Computed values

| compound | functional | remark | result |
|---|---|---|---|
| Ag3Sn with 4/18 of the Ag sublattice occupied by Cu and 1/6 of the Sn sublattice by Sb | r²SCAN | it fails the test of stability | reaction volume change ΔV/V_0 (elements → compound) -5.95 %; ΔH_f 0.0371 eV/atom; formation energy relative to competing phases 0.058 eV/atom |
| stoichiometric Cu3Al | r²SCAN | - | reaction volume change ΔV/V_0 (elements → compound) -4.10 %; ΔH_f -78.0 kJ/mol; formation energy relative to competing phases -6.0 kJ/mol; tensile modulus 142 GPa; bulk modulus B 152 GPa; modulus of rigidity 53 GPa |
| CuSn with 2/10 of the Cu sublattice occupied by Co and 2/10 of the Sn sublattice by In | r²SCAN | - | reaction volume change ΔV/V_0 (elements → compound) -5.94 %; ΔH_f -0.0196 eV/atom; formation energy relative to competing phases 0.022 eV/atom |
| Ag9In4 with Cu on 18 of 36 Ag sites | r²SCAN | - | reaction volume change ΔV/V_0 (elements → compound) -7.64 %; ΔH_f -0.0174 eV/atom; formation energy relative to competing phases 0.0296 eV/atom |
| Cu3Sn with 6/30 of the Cu sublattice occupied by Fe and 2/10 of the Sn sublattice by Bi | r²SCAN | it fails the test of stability | reaction volume change ΔV/V_0 (elements → compound) -9.52 %; ΔH_f 0.0597 eV/atom; formation energy relative to competing phases 0.081 eV/atom |
| AgIn2 with Ga substituted for 3 of the 16 In atoms | r²SCAN | - | reaction volume change ΔV/V_0 (elements → compound) -3.57 %; ΔH_f -0.00765 eV/atom; formation energy relative to competing phases 0.032 eV/atom |
| Pt13In9 with Pd substituted for 6 of the 13 Pt atoms | r²SCAN | - | reaction volume change ΔV/V_0 (elements → compound) -11.1 %; ΔH_f -0.589 eV/atom; formation energy relative to competing phases -0.0015 eV/atom |
| Ag3Sn with 7/18 of the Ag sublattice occupied by Zn and 3/6 of the Sn sublattice by Al | r²SCAN | - | reaction volume change ΔV/V_0 (elements → compound) -2.41 %; ΔH_f 0.0207 eV/atom; formation energy relative to competing phases 0.047 eV/atom |
| Cu2Sb with Pd substituted for 8 of the 16 Cu atoms | r²SCAN | - | reaction volume change ΔV/V_0 (elements → compound) -11.51 %; ΔH_f -0.2162 eV/atom; formation energy relative to competing phases 0.0746 eV/atom |
| stoichiometric Pt2Ga | r²SCAN | - | reaction volume change ΔV/V_0 (elements → compound) -10.1 %; ΔH_f -165.9 kJ/mol; formation energy relative to competing phases -6.3 kJ/mol; tensile modulus 198 GPa; bulk modulus B 210 GPa; modulus of rigidity 74 GPa |
| Ni5Sb2 with Au substituted for 6 of the 20 Ni atoms | r²SCAN | it fails the test of stability | reaction volume change ΔV/V_0 (elements → compound) -14.78 %; ΔH_f -0.0446 eV/atom; formation energy relative to competing phases 0.1012 eV/atom |
| stoichiometric AuGa2 | r²SCAN | - | reaction volume change ΔV/V_0 (elements → compound) 1.47 %; ΔH_f -65.1 kJ/mol; formation energy relative to competing phases -23.1 kJ/mol |
| Au5Sn with Cu substituted for 4 of the 20 Au atoms | r²SCAN | - | reaction volume change ΔV/V_0 (elements → compound) -3.98 %; ΔH_f -0.0268 eV/atom; formation energy relative to competing phases 0.056 eV/atom |
| AuSn with Bi substituted for 1 of the 10 Sn atoms | r²SCAN | - | reaction volume change ΔV/V_0 (elements → compound) 1.28 %; ΔH_f -0.1736 eV/atom; formation energy relative to competing phases -0.0001 eV/atom |
| Ni3Ga7 with Fe substituted for 2 of the 6 Ni atoms | r²SCAN | it fails the test of stability | reaction volume change ΔV/V_0 (elements → compound) -10.44 %; ΔH_f -0.1643 eV/atom; formation energy relative to competing phases 0.0906 eV/atom |
| PdSn4 with In substituted for 5 of the 16 Sn atoms | r²SCAN | it fails the test of stability | reaction volume change ΔV/V_0 (elements → compound) -1.76 %; ΔH_f -0.273 eV/atom; formation energy relative to competing phases 0.010 eV/atom |